DFT results

r²SCAN + spin-orbit coupling run on β-gallium oxyhydroxide, hole-type charge carriers finished: Seebeck coefficient at 900 K and a carrier concentration of 1e+18 cm⁻³ = 882 μV/K, Seebeck coefficient at 900 K and a carrier concentration of 1e+19 cm⁻³ = 684 μV/K, Seebeck coefficient at 900 K and a carrier concentration of 1e+20 cm⁻³ = 486 μV/K, Seebeck coefficient at 900 K and a carrier concentration of 1e+21 cm⁻³ = 293 μV/K
r²SCAN + spin-orbit coupling run on ZrTi2O6 (space group Cm), hole-type charge carriers finished: Seebeck coefficient at 900 K and a carrier concentration of 1e+18 cm⁻³ = 880 μV/K, Seebeck coefficient at 900 K and a carrier concentration of 1e+19 cm⁻³ = 682 μV/K, Seebeck coefficient at 900 K and a carrier concentration of 1e+20 cm⁻³ = 484 μV/K, Seebeck coefficient at 900 K and a carrier concentration of 1e+21 cm⁻³ = 286 μV/K
HSE06 + spin-orbit coupling run on InGaSnF6 (space group P3m1), electrons finished: Seebeck coefficient at 900 K and a carrier concentration of 1e+18 cm⁻³ = -642 μV/K, Seebeck coefficient at 900 K and a carrier concentration of 1e+19 cm⁻³ = -445 μV/K, Seebeck coefficient at 900 K and a carrier concentration of 1e+20 cm⁻³ = -258 μV/K, Seebeck coefficient at 900 K and a carrier concentration of 1e+21 cm⁻³ = -117 μV/K
r²SCAN + spin-orbit coupling run on LaBi5O9 (space group Cm), electrons finished: Seebeck coefficient at 900 K and a carrier concentration of 1e+18 cm⁻³ = -681 μV/K, Seebeck coefficient at 900 K and a carrier concentration of 1e+19 cm⁻³ = -483 μV/K, Seebeck coefficient at 900 K and a carrier concentration of 1e+20 cm⁻³ = -286 μV/K, Seebeck coefficient at 900 K and a carrier concentration of 1e+21 cm⁻³ = -104 μV/K
HSE06 + spin-orbit coupling run on AgCuGa2O4 (space group P-6m2), electrons finished: Seebeck coefficient at 900 K and a carrier concentration of 1e+18 cm⁻³ = -542 μV/K, Seebeck coefficient at 900 K and a carrier concentration of 1e+19 cm⁻³ = -345 μV/K, Seebeck coefficient at 900 K and a carrier concentration of 1e+20 cm⁻³ = -161 μV/K
r²SCAN + spin-orbit coupling run on zinc aluminate spinel (space group Fd-3m), negative charge carriers (e⁻) finished: Seebeck coefficient at 900 K and a carrier concentration of 1e+18 cm⁻³ = -511 μV/K, Seebeck coefficient at 900 K and a carrier concentration of 1e+19 cm⁻³ = -315 μV/K, Seebeck coefficient at 900 K and a carrier concentration of 1e+20 cm⁻³ = -138 μV/K
HSE06 + spin-orbit coupling run on Cs2PoBr6 (space group Fm-3m), hole-type charge carriers finished: Seebeck coefficient at 900 K and a carrier concentration of 1e+18 cm⁻³ = 758 μV/K, Seebeck coefficient at 900 K and a carrier concentration of 1e+19 cm⁻³ = 560 μV/K, Seebeck coefficient at 900 K and a carrier concentration of 1e+20 cm⁻³ = 361 μV/K, Seebeck coefficient at 900 K and a carrier concentration of 1e+21 cm⁻³ = 155 μV/K
DFT-HSE06 run on Ba2TbSbO6 (space group Fm-3m), holes finished: Seebeck coefficient at 900 K and a carrier concentration of 1e+18 cm⁻³ = 847 μV/K, Seebeck coefficient at 900 K and a carrier concentration of 1e+19 cm⁻³ = 648 μV/K, Seebeck coefficient at 900 K and a carrier concentration of 1e+20 cm⁻³ = 450 μV/K, Seebeck coefficient at 900 K and a carrier concentration of 1e+21 cm⁻³ = 252 μV/K
r²SCAN + spin-orbit coupling run on ThSe2 (space group Pnma), electrons (remark: The undoped crystal's own electrons and holes change the coefficient by 10 μV/K or more up to 10¹⁸ per cm³ at 900 K, and the second set's often at heavier doping and lower temperature too. Those values hang on the gap, and on giving electrons and holes the same relaxation time. r2SCAN usually makes a gap too narrow. HSE06 gives these bands a gap of 1.03 eV) finished: Seebeck coefficient at 900 K and a carrier concentration of 1e+18 cm⁻³ = -334 μV/K, Seebeck coefficient at 900 K and a carrier concentration of 1e+19 cm⁻³ = -394 μV/K, Seebeck coefficient at 900 K and a carrier concentration of 1e+20 cm⁻³ = -207 μV/K, Seebeck coefficient at 900 K and a carrier concentration of 1e+21 cm⁻³ = -58 μV/K
r²SCAN + spin-orbit coupling run on Li4SrP2 (space group R-3m), hole-type charge carriers finished: Seebeck coefficient at 900 K and a carrier concentration of 1e+18 cm⁻³ = 667 μV/K, Seebeck coefficient at 900 K and a carrier concentration of 1e+19 cm⁻³ = 471 μV/K, Seebeck coefficient at 900 K and a carrier concentration of 1e+20 cm⁻³ = 277 μV/K, Seebeck coefficient at 900 K and a carrier concentration of 1e+21 cm⁻³ = 111 μV/K
r²SCAN + spin-orbit coupling run on Ag2HgGeTe3Se (space group Cm), negative charge carriers (e⁻) (remark: The undoped crystal's own electrons and holes change the coefficient by 10 μV/K or more up to 10¹⁸ per cm³ at 300 K, up to 10¹⁹ at 600 K and up to 10¹⁹ at 900 K, and the second set's often at heavier doping and lower temperature too. Those values hang on the gap, and on giving electrons and holes the same relaxation time. r2SCAN usually makes a gap too narrow. HSE06 gives these bands a gap of 0.38 eV) finished: Seebeck coefficient at 900 K and a carrier concentration of 1e+18 cm⁻³ = -98 μV/K, Seebeck coefficient at 900 K and a carrier concentration of 1e+19 cm⁻³ = -132 μV/K, Seebeck coefficient at 900 K and a carrier concentration of 1e+20 cm⁻³ = -161 μV/K
HSE06 + spin-orbit coupling run on CoAuS2 (space group R-3m), hole-type charge carriers finished: Seebeck coefficient at 900 K and a carrier concentration of 1e+18 cm⁻³ = 596 μV/K, Seebeck coefficient at 900 K and a carrier concentration of 1e+19 cm⁻³ = 416 μV/K, Seebeck coefficient at 900 K and a carrier concentration of 1e+20 cm⁻³ = 234 μV/K, Seebeck coefficient at 900 K and a carrier concentration of 1e+21 cm⁻³ = 103 μV/K
r²SCAN + spin-orbit coupling run on bismuth oxide (space group P21/c), hole-type charge carriers finished: Seebeck coefficient at 900 K and a carrier concentration of 1e+18 cm⁻³ = 732 μV/K, Seebeck coefficient at 900 K and a carrier concentration of 1e+19 cm⁻³ = 534 μV/K, Seebeck coefficient at 900 K and a carrier concentration of 1e+20 cm⁻³ = 335 μV/K, Seebeck coefficient at 900 K and a carrier concentration of 1e+21 cm⁻³ = 138 μV/K
HSE06 + spin-orbit coupling run on zinc oxysulfate (space group Cmcm), negative charge carriers (e⁻) finished: Seebeck coefficient at 900 K and a carrier concentration of 1e+18 cm⁻³ = -535 μV/K, Seebeck coefficient at 900 K and a carrier concentration of 1e+19 cm⁻³ = -339 μV/K, Seebeck coefficient at 900 K and a carrier concentration of 1e+20 cm⁻³ = -156 μV/K
HSE06 + spin-orbit coupling run on ZnInAlO4 (space group Cmcm), hole-type charge carriers finished: Seebeck coefficient at 900 K and a carrier concentration of 1e+18 cm⁻³ = 778 μV/K, Seebeck coefficient at 900 K and a carrier concentration of 1e+19 cm⁻³ = 580 μV/K, Seebeck coefficient at 900 K and a carrier concentration of 1e+20 cm⁻³ = 383 μV/K, Seebeck coefficient at 900 K and a carrier concentration of 1e+21 cm⁻³ = 198 μV/K
HSE06 + spin-orbit coupling run on cesium hydrogen sulfate (space group P21/c), hole-type charge carriers (remark: The holes are so heavy that they may hop rather than move in bands, which the calculation assumes) finished: Seebeck coefficient at 900 K and a carrier concentration of 1e+18 cm⁻³ = 854 μV/K, Seebeck coefficient at 900 K and a carrier concentration of 1e+19 cm⁻³ = 656 μV/K, Seebeck coefficient at 900 K and a carrier concentration of 1e+20 cm⁻³ = 457 μV/K, Seebeck coefficient at 900 K and a carrier concentration of 1e+21 cm⁻³ = 256 μV/K
HSE06 + spin-orbit coupling run on YCu3S3 (space group P-31m), holes finished: Seebeck coefficient at 900 K and a carrier concentration of 1e+18 cm⁻³ = 693 μV/K, Seebeck coefficient at 900 K and a carrier concentration of 1e+19 cm⁻³ = 495 μV/K, Seebeck coefficient at 900 K and a carrier concentration of 1e+20 cm⁻³ = 304 μV/K, Seebeck coefficient at 900 K and a carrier concentration of 1e+21 cm⁻³ = 140 μV/K
HSE06 + spin-orbit coupling run on Ba3MgGe2 (space group Ibam), negative charge carriers (e⁻) finished: Seebeck coefficient at 900 K and a carrier concentration of 1e+18 cm⁻³ = -159 μV/K, Seebeck coefficient at 900 K and a carrier concentration of 1e+19 cm⁻³ = -265 μV/K, Seebeck coefficient at 900 K and a carrier concentration of 1e+20 cm⁻³ = -219 μV/K, Seebeck coefficient at 900 K and a carrier concentration of 1e+21 cm⁻³ = -115 μV/K
r²SCAN + spin-orbit coupling run on CdZnS2 (space group Pmc21), hole-type charge carriers finished: Seebeck coefficient at 900 K and a carrier concentration of 1e+18 cm⁻³ = 722 μV/K, Seebeck coefficient at 900 K and a carrier concentration of 1e+19 cm⁻³ = 524 μV/K, Seebeck coefficient at 900 K and a carrier concentration of 1e+20 cm⁻³ = 331 μV/K, Seebeck coefficient at 900 K and a carrier concentration of 1e+21 cm⁻³ = 159 μV/K